First-principles data

Within r2SCAN meta-GGA, SrAg [No. 63] is found to have an absorption of a small sphere in water (400 to 700 nm) of 43 μm²/μm³ and an absorption of a small sphere in water (700 to 1350 nm) of 7.4 μm²/μm³.
CuAlAsO [No. 129] was studied in r2SCAN meta-GGA, where its absorption of a small sphere in water (400 to 700 nm) equals 17 μm²/μm³ and its absorption of a small sphere in water (700 to 1350 nm) equals 6.0 μm²/μm³.